Simulation summary

LiMn3Fe2S6 in C2, monoclinic, transition: Curie | PBE force theorem | θCW (magnetic force theorem): -1496 K
MnFeO4 in I4_1md, tetragonal, transition: Curie | PBE force theorem | θCW (magnetic force theorem): -886 K
MnTcI2Br4 in C2, transition: Néel | PBE force theorem | θCW (magnetic force theorem): -260 K
La2MnPdO6 in R-3, rhombohedral, transition: Curie | PBE force theorem | θCW (magnetic force theorem): 564 K
Fe2Co in I4/mmm, tetragonal, transition: Curie | PBE force theorem | θCW (magnetic force theorem): 2127 K | width of the magnon spectrum from force-theorem calculations: 1007 meV | spin-wave stiffness constant (magnetic force theorem): 557 meV Å²
LiBaMn3N3 in P4/nmm, transition: Néel | PBE force theorem | θCW (magnetic force theorem): -3302 K
Sc2HfFe6 in I4_1/amd, tetragonal, transition: Curie | PBE force theorem | θCW (magnetic force theorem): 1300 K | width of the magnon spectrum from force-theorem calculations: 550 meV | spin-wave stiffness constant (magnetic force theorem): 637 meV Å²
BaMn2N2 in I4/mmm, transition: Néel | PBE force theorem | θCW (magnetic force theorem): -3321 K | width of the magnon spectrum from force-theorem calculations: 325 meV | magnon velocity from the magnetic force theorem: 77.5 km s⁻¹